Simulation summary

formula  symmetry  functional  result
In$_{5}$PdCa  P4/mmm  DFT (r2SCAN)  minimum palladium–indium bond distance d$_{min}$ 2.80 Å; NN In–In separation 3.03 Å; minimum calcium–indium bond distance d$_{min}$ 3.25 Å
SnPbLi$_{4}$O$_{6}$  C2  DFT (r2SCAN)  minimum tin–oxygen bond distance d$_{min}$ 2.07 Å; minimum lithium–oxygen bond distance d$_{min}$ 2.12 Å; minimum lead–oxygen bond distance d$_{min}$ 2.17 Å